First-principles data

Formula; Space group; Theory; Largest thickness-shear coupling k² [%]; Maximum e31,f [C/m2]; Maximum harvesting FOM (e31,f)²/(ε_0ε_r) [GPa]
orthorhombic ordered MgTe0.75S0.25; Pmn21; r²SCAN+rVV10 and r²SCAN; 4.3; 0.32; 1.5
cubic ordered In0.75Al0.25P; P-43m; r2SCAN meta-GGA; 0.0; 0.02; 0
MgCdS2; P-4m2; r2SCAN meta-GGA; 4.8; 0.33; 1.6
orthorhombic Ca2ZnAsP; Cmc21; r2SCAN meta-GGA; 8.3; 0.90; 5.4